{"compound": "Sr2IrPdGa4", "space_group": "Amm2", "method": "r2SCAN meta-GGA", "cell volume [Å³]": 345.6, "number of formula units Z": 2, "volume per atom [Å³]": 21.60}
{"compound": "NaRh(CN)2", "space_group": "Cm", "method": "r2SCAN meta-GGA", "volume of the unit cell [Å³]": 188.6, "number of formula units Z": 2, "volume per atom [Å³]": 15.72}
{"compound": "SbSO3F", "space_group": "P21/m", "method": "HSE06 hybrid DFT", "cell volume [Å³]": 215.8, "number of formula units Z": 2}
{"compound": "Y2TiO5", "space_group": "Pnma", "method": "r2SCAN meta-GGA", "unit cell volume (Z = 4) [Å³]": 353.6}
{"compound": "NaZr3Te6", "space_group": "P-3m1", "method": "r²SCAN+rVV10", "volume of the unit cell [Å³]": 296.2, "number of atoms in the cell": 10}
{"compound": "BaNi2P2O8", "space_group": "R-3", "method": "SevenNet-0 (machine-learned potential)", "unit-cell volume (hexagonal axes) [Å³]": 488.9, "number of formula units Z": 3}
{"compound": "AlV(BO3)2", "space_group": "R-3", "method": "r²SCAN+U", "cell volume V (hexagonal axes) [Å³]": 253.5, "number of formula units Z": 3}
{"compound": "rock-salt barium monoxide", "method": "DFT-LDA", "unit cell volume [Å³]": 162.6, "number of atoms in the cell": 8}
{"compound": "ZnSnPSb", "space_group": "Pmm2", "method": "GGA-PBE", "cell volume (4 atoms) [Å³]": 110.2, "volume per atom [Å³]": 27.56}
{"compound": "Cu3PdO4", "space_group": "C2/c", "method": "r2SCAN meta-GGA", "cell volume V (32 atoms) [Å³]": 358.4, "volume per atom [Å³]": 11.20}
{"compound": "AgHgTeI", "space_group": "Pmma", "method": "r²SCAN+rVV10", "cell volume V [Å³]": 538.9, "number of formula units Z": 4}
{"compound": "Mn6GaSnC2", "space_group": "P4/mmm", "method": "DFT-LDA", "unit-cell volume (Z = 1) [Å³]": 107.8, "volume per atom [Å³]": 10.78}
{"compound": "CaLa8Ir4", "space_group": "C2/m", "method": "r2SCAN meta-GGA", "unit cell volume [Å³]": 915.2, "number of atoms in the cell": 26}
{"compound": "V3Ni5Sb5", "space_group": "C2", "method": "r2SCAN meta-GGA", "unit cell volume (Z = 2) [Å³]": 473.5}
{"compound": "ordered Mg0.2Zn0.8O", "space_group": "I-4m2", "method": "AM05", "cell volume (20 atoms) [Å³]": 238.5}
{"compound": "La4Bi2MgO4", "space_group": "I4/mmm", "method": "r2SCAN meta-GGA", "cell volume (22 atoms) [Å³]": 467.3}